DFT results

When C2Cl4N3P in Cmcm is calculated with PET-OMat-S+D3(BJ) (machine-learned potential), the cell volume V (Z = 4) is 781.4 Å³.